Calculated properties

Compound & Symmetry & Case & Method & Remark & Result & observed \\
\hline
Sc₅SeS₅ & C2/m & - & r²SCAN & metallic, and in good metals electrons carry most of the heat & κ_e at 300 K (Wiedemann–Franz, PBEsol) 26 W/m-K; B/G ratio 1.53; longitudinal sound velocity 6.71 km/s; shear sound velocity 3.96 km/s; average acoustic velocity 4.39 km/s; Debye temperature T_D 484 K; glass limit of κ_lat 1.1 W/m-K & - \\
Ta₃Mo & Immm & - & r²SCAN & metallic, and in good metals electrons carry most of the heat & electronic thermal conductivity from the Wiedemann–Franz law at 300 K 54 W/m-K; B/G ratio 3.00; longitudinal sound velocity 4.54 km/s; shear sound velocity 2.18 km/s; average acoustic velocity 2.45 km/s; Debye temperature T_D 282 K; glass limit of κ_lat 0.74 W/m-K & - \\
Dy₄NiGa₁₂ & Im-3m & - & r²SCAN & metallic, and in good metals electrons carry most of the heat & electronic thermal conductivity from the Wiedemann–Franz law at 300 K 28 W/m-K; B/G ratio 1.45; longitudinal sound velocity 4.47 km/s; shear sound velocity 2.68 km/s; average acoustic velocity 2.96 km/s; Debye temperature T_D 336 K; glass limit of κ_lat 0.79 W/m-K & - \\
β-Ta & P4₂/mnm & at 300 K & r²SCAN & metallic, and in good metals electrons carry most of the heat; the lattice part leaves out scattering by electrons, so may be too high & electronic thermal conductivity from the Wiedemann–Franz law at 300 K 3.7 W/m-K; lattice contribution to the thermal conductivity parallel to a 6.6 W/m-K; b-direction phonon thermal conductivity k_ph 6.6 W/m-K; LTC along the c-axis 12 W/m-K & Ta (Im-3m): thermal conductivity 54.4 W/(m K) (annealed); Ta (bcc, Im-3m): thermal conductivity 57.5 W/(m K) (300 K) \\